Formula; Symmetry; Functional; Remark; net moment m per formula unit [μ_B]
Au2AgCoIn2; P-4m2; PBEsol+SOC; not the ground state; 1.69
LiNi2MnO4; P1; r2SCAN+U; -; 6.0
Ba2BeO3; P-1; r2SCAN; -; 0.00
Ba2H6CoO6; P21/c; PBE; other calculations of this phase find no net moment; 3.0
Ag16Mg7SnGe8O32; I-4; r2SCAN; -; 0.00
Sc2TiNi2Si3; Cmcm; PBE; -; 0.77
Sc2IrCo; P4/mmm; N12; -; 0.23
Li2H4TeO6; P1; r2SCAN+rVV10; -; 0.00